crystal, space group, functional, remark, net moment per formula unit [μB]
TiCo6Sn3Si3, P3m1, GGA-PBE, another spin order may be lower, 0.58
BiZnO₂Cl, "P2₁, no. 4", HSE06+D3, -, 0.00
Ca₂Fe₂RuO₈ (calcium iron ruthenium oxide), "C2, no. 5", r²SCAN, the magnetic order is undecided, 0.00
TiFeCoIn intermetallic, "F4̄3m, no. 216", r²SCAN, -, 0.00
BeSi₂CN₂, "I4̄m2, no. 119", HSE, -, 0.00
Sr2AlSbO5, P21, r²SCAN, -, 0.00
SrMnGa₂O₆ (strontium manganese gallium oxide), "C2/m, no. 12", r²SCAN+U, -, 0.00
GeSi₃₅C₃₆, "P3m1, no. 156", r²SCAN, -, 0.00
VSnS₃Se, "P3m1, no. 156", GGA-PBE, another spin order may be lower, 1.03
MnCuGaAl intermetallic, "Pmmm, no. 47", r²SCAN, -, 2.95
PdPt₃S₄ (palladium platinum sulfide), "P4₂/m, no. 84", r²SCAN, -, 0.00
Hf₃TiN₄ (hafnium titanium nitride), "Pm3̄m, no. 221", r²SCAN, -, 0.00
MnFeScO4, Imma, HSE, -, 0.00
HfMnPd₂ intermetallic, "I4/mmm, no. 139", r²SCAN, -, 0.00
MgNbCo₂ intermetallic, "P4/mmm, no. 123", HSEsol, other calculations of this phase find no net moment, 2.02
RbCrF₅ (rubidium chromium fluoride), "Pmc2₁, no. 26", r²SCAN+U, -, 0.00